Simulation summary

With DFT (r2SCAN), we obtain for D03 Fe3Ga an ε′(633 nm) of -3.2 and an imaginary part of the dielectric constant at a wavelength of 633 nm of 20. With DFT (r2SCAN), we obtain for Sc5MgNi4 (P4/mmm) an ε′(633 nm) of -0.71 and an imaginary part of the dielectric constant at a wavelength of 633 nm of 9.7. Calculations on Y2Cu2Au (P4/mbm) with DFT (r2SCAN) yield an ε′(633 nm) of -7.9 and an imaginary part of the dielectric constant at a wavelength of 633 nm of 12. With DFT (r2SCAN), we obtain for CaLaAu4 (I-4m2) an ε′(633 nm) of -4.0 and an imaginary part of the dielectric constant at a wavelength of 633 nm of 9.9.